First-principles data

When Ba3Tm2O6 (space group Cmcm, No. 63) is calculated with HSE06 hybrid DFT, the unit cell volume (44 atoms) is 795.5 Å³ and the volume per atom is 18.08 Å³.